Computed values

[r2SCAN] cohenite (Fe3C) (remark: elastically unstable): mass per unit volume = 7.75 g cm⁻³ [experiment: density = 7.675 g/cm³ (cementite, X-ray density, X-ray diffraction)]